Computed values

Q: What does r2SCAN+U give for Li$_{5}$Ti$_{2}$V$_{5}$O$_{12}$ [P1, triclinic]?
A: The mean Bader effective charge Q$_{B}$ of Li is 0.90 e, the mean Bader effective charge Q$_{B}$ of Ti is 2.25 e, the mean Bader effective charge Q$_{B}$ of V is 1.62 e and the mean Bader effective charge Q$_{B}$ of O is -1.43 e.

Q: What does r2SCAN+U give for VSiO$_{3}$ [C2/c, monoclinic] (calculated at 600 K)?
A: The ω at 50% κ$_{ph}$ accumulation (100 nm grains) is 117 cm-1 and the ω at 90% κ$_{ph}$ accumulation (100 nm grains) is 299 cm-1.

Task: estimate the r2SCAN + spin-orbit coupling result for TaNbFe [Ima2, orthorhombic].
Answer: μ$_{orb}$ of Fe (spins ∥ b) 0.043 μB and orbital contribution to the Fe magnetic moment with spins oriented along the c axis 0.042 μB

Q: What does r2SCAN+D3(BJ) give for AuCl$_{3}$ [P2$_{1}$/c, monoclinic] (biaxially strained by +1% in the (001) plane) (remark: doubtful)?
A: The direction-averaged hole mass m$_{h}$ (harmonic mean) is 2.416 m₀.